{"formula": "In1 O5 Ru1 Ti2", "sg": "Pmma, #51", "case": "no spin", "xc": "r²SCAN+U", "crystallographic density D_x [g/cm³]": 5.54, "electronic density of states at the Fermi level N(E_F) [per eV per atom]": 0.201}
{"formula": "B2 MgAg", "experimental value": "bulk modulus 68.6 GPa (beta', single crystal, 77 K, from single-crystal elastic constants)", "xc": "r²SCAN", "incompressibility [GPa]": 71}
{"formula": "F1 P1 S2", "sg": "Pnna, #52", "xc": "r²SCAN+rVV10", "incompressibility [GPa]": 18}
{"formula": "La10Si17", "sg": "Imm2", "xc": "r²SCAN", "elastic constant C44 [GPa]": 54.5, "elastic constant C55 [GPa]": 63.4, "elastic constant C66 [GPa]": 63.7}
{"formula": "Ir2Ag5", "sg": "C2/m", "xc": "PET-OMAD-S (machine-learned potential)", "lowest Γ-point phonon frequency excluding acoustic modes (imaginary reported as negative) [cm⁻¹]": 81.84}
{"formula": "TiO2-II", "sg": "Pbcn", "case": "interstitial O, in the growth that favours it most", "xc": "r²SCAN with HSE06 band edges", "energy of defect formation with the Fermi level at the gap centre [eV]": 3.57}
{"formula": "CsZr5N6", "sg": "P63/mmc", "xc": "r²SCAN+rVV10", "weighted surface energy of the Wulff shape [J/m^2]": 0.64, "dominant facet family's share of the equilibrium crystal shape (ECS) area [%]": 80, "elongation of the Wulff shape": 1}
{"formula": "NiSc4N4H", "sg": "I4/mmm", "xc": "r²SCAN", "remark": "the magnetic order is undecided", "largest atomic magnetic moment [μB]": 0.93, "μ_0M_s [T]": 0.11, "magnitude of the spin polarisation P at the Fermi energy [%]": 15, "E(lowest non-FM order) − E(FM) [meV per magnetic atom]": 2}
{"formula": "C1 Ge2 Mn6 N1", "sg": "P4̄m2, #115", "xc": "r²SCAN", "principal EFG component V_zz at the Ge site [×10²¹ V/m²]": 5.15, "quadrupole asymmetry parameter for germanium": 0.24, "magnitude of the Ge quadrupole coupling constant [MHz]": 24.4, "Ge NQR frequency ν_NQR (highest line) [MHz]": 4.05, "principal EFG component V_zz at the C site [×10²¹ V/m²]": -0.12, "quadrupole asymmetry parameter for carbon": 0.00}
{"formula": "Al3 As2 P1", "sg": "P6₃mc, #186", "xc": "r²SCAN", "computed minimum vertical band gap [eV]": 2.379}
{"formula": "NaICl4", "sg": "C2/c", "xc": "r²SCAN+rVV10", "m_e* at 7° from a [m_e]": 1.1, "electron mass parallel to the b-axis [m_e]": 5.9, "electron mass 7° off the ab-plane normal [m_e]": 20}
{"formula": "Ni₀.₅Fe₀.₅Al", "sg": "Pm3̄m, #221", "case": "random substitutional alloy", "xc": "r²SCAN", "E_f [eV per atom]": -0.4}
{"formula": "La4AgZn2Al", "sg": "R-3m", "xc": "r²SCAN", "V/N [Å³ per atom]": 27}
{"formula": "monolayer WSi2N4 on Re(0001)", "xc": "r²SCAN+rVV10", "unrelaxed work of separation W_sep [J/m^2]": 0.500, "interface distance d [Å]": 3.18, "contact work function [eV]": 5.04, "vacuum level with the sheet relative to that without it [eV]": -1.28}
{"formula": "Ir4 Sc3 Si4", "sg": "Immm, #71", "xc": "r²SCAN", "Sc 3d PDOS per atom integrated over occupied states": 1.9, "Sc 3d-band center vs. E_F (occupied states) [eV]": -2.43, "Ir 5d PDOS per atom integrated over occupied states": 8.1, "Ir 5d-band center vs. E_F (occupied states) [eV]": -3.39, "Si 3p PDOS per atom integrated over occupied states": 3.0, "Si 3p-band center vs. E_F (occupied states) [eV]": -4.05}
{"formula": "B1 Ge2 Ir3 Sc3", "sg": "P6̄2m, #189", "xc": "r²SCAN", "absorption cross section per unit volume of a small sphere in water from 400 to 700 nm [μm²/μm³]": 17, "absorption cross section per unit volume of a small sphere in water from 700 to 1350 nm [μm²/μm³]": 2.5}
{"formula": "molybdenite (MoS₂)", "sg": "P6₃/mmc, #194", "case": "Ta–F complex (TaMo–FS)", "xc": "HSE", "remark": "shallow levels aren't counted", "maximum stable charge [e]": 0, "most negative thermodynamically stable charge state [e]": -1}
{"formula": "Ga1 Ir1 Nb1", "sg": "P6̄m2, #187", "xc": "r²SCAN", "magnitude of the Ga quadrupole coupling constant [MHz]": 57.7, "Ga NQR frequency ν_NQR (highest line) [MHz]": 28.8}
{"formula": "Au3 Pd4 Ti2", "sg": "C2/m, #12", "xc": "r²SCAN", "absorption cross section per unit volume of a small sphere in water from 400 to 700 nm [μm²/μm³]": 8.5, "absorption cross section per unit volume of a small sphere in water from 700 to 1350 nm [μm²/μm³]": 3.6}
{"formula": "Br4 Cs1 O1 W1", "sg": "C2, #5", "xc": "HSE", "computed band-gap energy [eV]": 1.8}
{"formula": "Cd2 Cu1 Ga1 S4", "sg": "I4̄2m, #121", "case": "-0.5% uniaxial strain along [001]", "xc": "MACE-MPA-0 (machine-learned potential)", "strain energy [meV per atom]": 0.075, "stress along the uniaxial loading direction (positive for tension) [GPa]": -0.215}
{"formula": "La2 Rh1", "sg": "R3̄m, #166", "xc": "LDA", "remark": "doubtful: it relaxed to a cell whose proportions differ from the given one's by over 8%", "density of states N(E) averaged over approximately E_F ± 0.2 eV [states/eV per atom]": 0.979, "mean Fermi velocity ⟨v_F⟩ [10⁵ m/s]": 4.034}
{"formula": "Cu4I3Cl", "sg": "P-43m", "case": "-0.5% biaxial strain in the (001) plane", "xc": "PET-OMAD-S+D3(BJ) (machine-learned potential)", "strain energy [meV per atom]": 0.171, "mean in-plane normal stress in the tension-positive convention [GPa]": -0.236}
{"formula": "CuC₃NH₄I", "sg": "P1̄, #2", "xc": "r²SCAN+rVV10", "m*_DOS,h [m_e]": 4.1, "N_v at 300 K [cm⁻³]": 2.1e+20, "ΔE(VB1–VB2) [eV]": 0.17}
{"formula": "amorphous germanium-arsenic-tellurium (40 at.% Ge, 21 at.% As and 39 at.% Te)", "xc": "r²SCAN+rVV10", "remark": "a learned potential made the glass", "constant-volume specific heat (harmonic approximation, 500 K) [kJ/(kg K)]": 0.260, "constant-volume specific heat (harmonic approximation, 600 K) [kJ/(kg K)]": 0.261}
{"formula": "Rb2YPuO4", "sg": "P2/m", "xc": "r²SCAN", "Y–O nearest-neighbor distance [Å]": 2.32, "Pu–O nearest-neighbor distance [Å]": 2.38, "Rb–O nearest-neighbor distance [Å]": 2.91}
{"formula": "NiAu", "sg": "P4/nmm", "xc": "OFR2", "density of states N(E) averaged over approximately E_F ± 0.2 eV [states/eV per atom]": 0.874, "mean Fermi velocity ⟨v_F⟩ [10⁵ m/s]": 2.821, "spin polarization near the Fermi level [%]": -60.91, "largest local spin magnetic moment μ_spin [μB]": 0.560}
{"formula": "As1 Hg1 Sb1", "sg": "R3m, #160", "xc": "r²SCAN+D4", "E_f [eV per atom]": 0.1}
{"formula": "Ge2 Mg7 Pt1", "sg": "P3m1, #156", "xc": "r²SCAN", "absorption cross section per unit volume of a small sphere in water from 400 to 700 nm [μm²/μm³]": 8.7, "absorption cross section per unit volume of a small sphere in water from 700 to 1350 nm [μm²/μm³]": 7.2}
{"formula": "Mn1 P1 S3", "sg": "C2/m, #12", "xc": "r²SCAN+rVV10", "lattice strain on going from bulk to free-standing monolayer [%]": 0.0, "center-to-center distance between adjacent layers in the bulk [Å]": 6.48, "d_min (interlayer, atom to atom) [Å]": 3.78}
{"formula": "In3 Pd2", "sg": "P3̄m1, #164", "xc": "r²SCAN", "shear modulus [GPa]": 43.8, "Young's modulus (Y) [GPa]": 115, "Poisson ratio (ν)": 0.32, "crystallographic density D_x [g/cm³]": 9.27, "bulk modulus of elasticity [GPa]": 106, "universal anisotropic index": 0.17}
{"formula": "film of Ti₀.₉Ta₀.₁O₁.₇₆N₀.₂ on GaN", "xc": "r²SCAN with hybrid band edges", "remark": "a learned potential made the glass", "valence band offset (VBO, barrier for holes) [eV]": 0.423}